First-principles data

r2SCAN+rVV10 run on Pt3SnBi5 (space group P2/m) finished: total DOS at the Fermi energy calculated with SOC = 0.29 per eV per atom
DFT-r2SCAN run on Ti2IrAl3 (space group P63/mmc) finished: total DOS at the Fermi energy calculated with SOC = 0.53 per eV per atom, cohesive energy with SOC = 5.12 eV/atom
DFT-r2SCAN run on Zr2NbPt (space group P4/mmm) finished: total DOS at the Fermi energy calculated with SOC = 0.84 per eV per atom, cohesive energy with SOC = 6.19 eV/atom
DFT-r2SCAN run on Ti5AlPb2 (space group I4/mcm) finished: total DOS at the Fermi energy calculated with SOC = 0.79 per eV per atom